At the DFT (r2SCAN) level, Fe2KSe3 (space group Cmcm, No. 63) shows an elastic constant (C11) of 31.6 GPa, an elastic constant (C12) of 12.1 GPa, an elastic constant (C13) of 11.5 GPa, an elastic constant (C22) of 25.2 GPa, an elastic constant (C23) of 8.6 GPa and an elastic constant (C33) of 60.7 GPa.

At the r2SCAN+rVV10 level, C20H18N4O12S2 (space group P-1, No. 2) shows a calculated least direct gap of 2.67 eV.

At the DFT (r2SCAN) level, Ga4Au7Y3 (space group C2/m, No. 12) shows a states at the Fermi level of 0.42 per eV per atom.

According to r2SCAN+rVV10 with HSE06 band edges, Y vacancy in RbYS2 (space group R-3m) (remark: further charges may be stable) has a zero phonon line (electron capture at charge -2) of 1.58 eV, a relaxation energy (electron capture at charge -2) of 0.52 eV, a mean phonon energy (electron capture at charge -2) of 25 meV, a lower bound on the Huang Rhys factor (electron capture at charge -2) of 21.1, a classical barrier to nonradiative capture (electron capture at charge -2) of 0.53 eV and an emission peak if radiative (electron capture at charge -2) of 1.06 eV.

At the PBEsol+DMFT level, CuFeHf2 (space group P4/mmm, No. 123) shows a largest lasting moment of a d shell in the paramagnet of 0.364 μB, a largest instantaneous moment of a d shell of 1.705 μB and a mass enhancement of the quasiparticles of 1.228.

At the DFT (r2SCAN) level, AlNiMgLa (space group Cmc21, No. 36) shows a states at the Fermi level of 0.36 per eV per atom.

According to DFT (r2SCAN), Ag2RaSiS4 (space group I222, No. 23) has an electron mass (along a) of 0.23 m_e, an electron mass (along b) of 0.29 m_e and an electron mass (along c) of 0.41 m_e.

According to PBEsol+DMFT, W3V2C2N3 (space group P-6m2, No. 187) has a calculated band gap of 0.00 eV.

According to DFT (r2SCAN), NiMnZr4P2 (space group Pm, No. 6) has a bulk modulus of 142 GPa.

According to r2SCAN+rVV10, La3MgO (space group Pmmm) has a states at the Fermi level of 0.88 per eV per atom.

According to r2SCAN+rVV10 shifted to the HSE06 gap, RbInBiH (space group R3m) has a refractive index at 589 nm (across c) of 3.42 and a refractive index at 589 nm (along c) of 2.75.

According to rev-vdW-DF2, I (space group I4/mmm, No. 139) has a density of states within about 0.2 eV of the Fermi level of 0.515 states/eV per atom.

At the SevenNet-l3i5 (machine-learned potential) level, Cu3FeSe2S2 (space group Cmm2) (1 + 1 superlattice) shows a volume of 20.7 Å³/atom.

According to DFT (r2SCAN), LuNiSn4 (space group Cmmm) has a shear modulus of 36.4 GPa, a Young's modulus of 93.8 GPa, a Poisson ratio of 0.29, a density of 8.67 g/cm³, a hydrostatic bulk modulus of 73.9 GPa and a universal anisotropy index of 0.19.

According to r2SCAN+rVV10, I4/mcm TlInSe2(100) on P-3m1 Mg3Sb2(10-11) has a work of separation of 0.40 J/m² and a shortest distance across of 2.64 Å.

At the DFT (r2SCAN) level, NbVW2 (space group F-43m) shows a reflectance (450 nm) of 56 %, a reflectance (550 nm) of 56 %, a reflectance (633 nm) of 55 % and a reflectance (650 nm) of 55 %.

At the DFT (PBEsol) level, Ga2BP3 (space group Cmc21, No. 36) (uniaxially strained by -0.75% along [010]) shows a static dielectric constant of 12.3.

According to DFT (r2SCAN), a Zr substitutional on Ta (Zr(Ta)) (4-fold site) in Ta10Ge5Si (space group F222, No. 22) (1 out of 20) has a substitution energy of -0.29 eV.

According to HLE17, NiCaO3 (space group P63mc, No. 186) has a hole mass (harmonic mean over directions) of 1.989 m_e.

According to r2SCAN+rVV10 with HSE06 band edges, a La substitutional on Sr (La(Sr)) in SrRa2Se3 (space group P-3m1, No. 164) (under the most favorable growth conditions for the defect) has a formation energy with Fermi level in mid gap of -0.99 eV.

At the DFT (PBEsol) level, Ga4InN5 (space group R3m, No. 160) shows a lowest optical phonon at the zone centre (negative if imaginary) of 66.05 cm⁻¹.

At the DFT (r2SCAN) level, Al7Sr6O16F (space group I-42d, No. 122) shows an electron effective mass of 0.55 m_e.

At the DFT (r2SCAN) level, O3-TiNaS2 (space group R-3m, No. 166) shows a field gradient Vzz (Na) of -0.45 ×10²¹ V/m², a field gradient's asymmetry (Na) of 0.00, a quadrupole coupling size (Na) of 1.13 MHz, a highest NQR line (Na) of 0.564 MHz, a field gradient Vzz (Ti) of -0.88 ×10²¹ V/m² and a field gradient's asymmetry (Ti) of 0.00.

At the r2SCAN+rVV10 with HSE06 band edges level, a tetragonal AlInAs2(100) [zincblende (110)]/monoclinic As2Se3(010) junction shows a valence offset (film less substrate) of 0.34 eV and a conduction offset (film less substrate) of -0.23 eV.